First-principles data

According to r2SCAN with HSE06 band edges, La on Ca's site in Ba2CaUO6 in C2/m (remark: further charges may be stable) has a trap level Et − Ev (0/+) of 3.06 eV and a trap depth Ec − Et (0/+) of 1.05 eV.
At the r2SCAN level, Ca4Zn3Ga5 in Pm, No. 6 shows a ρλ along the worst axis of 34.0 ×10⁻¹⁶ Ω m².
At the r2SCAN shifted to the HSE06 gap level, RbNdCr2O8 in P-3m1 shows a static index of refraction (electronic only) of 1.87, an electronic dielectric constant of 3.48, a refractive index at 589 nm of 1.94, a double refraction at long wavelengths of 0.038, a birefringence at a wavelength of 589 nm of 0.034 and a νd of 17.
At the r2SCAN level, Pt5Zn2Sn in Pbam, No. 55 shows an intensity reflection coefficient at 450 nm of 59 %, an intensity reflection coefficient at 550 nm of 68 %, an intensity reflection coefficient at 633 nm of 71 % and an intensity reflection coefficient at 650 nm of 71 %.
At the r2SCAN+rVV10 level, Ge34As29Se37 glass (remark: a learned potential made the glass) shows a ρ of 4.704 g cm⁻³, a Young's modulus of 30.735 GPa, a ⟨CN⟩ of 2.980, a mean nearest-neighbour bond distance of 2.452 Å and a ΔEf of -0.052 eV per atom.
At the r2SCAN+U level, Ca2NiTeO6 in P2_1/c, No. 14 (600 K) shows a lattice thermal conductivity (kL) of 3.0 W m-1 K-1, a κ_lat without phonon-isotope scattering of 3.0 W m-1 K-1, a lattice thermal conductivity of a polycrystal with 100 nm grains of 2.6 W m-1 K-1, a phonon thermal diffusivity Dph of 0.90 mm²/s, a constant-volume volumetric heat capacity ρc_v of 3.31 MJ/(m³ K) and a heat-capacity-weighted anharmonic linewidth-to-frequency ratio in percent of 4.5.
At the r2SCAN level, Er2MoO6 in C2/c shows an electron effective mass m* of 10.00 mₑ.
According to r2SCAN, V4Mo5(110) in I4/mmm, No. 139 (6.5 Å thick film) has a computed Eg of 0.00 eV.
According to r2SCAN+rVV10, ScHBrCl in P63mc has a scandium electric field gradient (Vzz) of 1.94 ×10²¹ V/m², an EFG asymmetry parameter η at the Sc site of 0.00, an absolute value of eQV_zz/h at the scandium nucleus of 10.3 MHz, a maximum scandium nuclear quadrupole resonance (NQR) frequency of 2.21 MHz, a hydrogen electric field gradient (Vzz) of -0.56 ×10²¹ V/m² and an EFG asymmetry parameter η at the H site of 0.00.
According to PBEsol, the (0001) surface of Ca3Mg4Y2 in P-3m1 (10.2 Å film) has a surface energy σ of 0.55 J m⁻².
According to r2SCAN+rVV10, Rb2NbNiS4 in Fddd, No. 70 has an energy separation to the next valence band of the same spin of 0.00 eV.
At the r2SCAN-L level, HgAsP in R3m, No. 160 shows an electron effective mass m* of 0.26 mₑ.
At the r2SCAN+U level, Fr2Cu3NiF10 in P-1 shows a 300 K effective density of valence-band states NV of 5.5e+20 cm^-3, an energy separation to the next valence band of the same spin of 0.41 eV and a separation of the valence-band edges of the two spin channels of 0.52 eV.
At the r2SCAN+U level, NiSbO4 in I4_1md, No. 109 shows a Js of 0.18 T and a spin polarization at the Fermi level of 100 %.
At the MACE-MPA-0 (machine-learned potential) level, Cr3N2 in R-3m, No. 166 (-0.8% uniaxial deformation along [1-100]) shows a V/N of 8.8 Å3/atom.
At the r2SCAN+rVV10 level, SrCeBr6 in C2/m shows a 300 K effective density of valence-band states NV of 2.6e+20 cm^-3 and an energy offset between the first and second valence bands of 0.01 eV.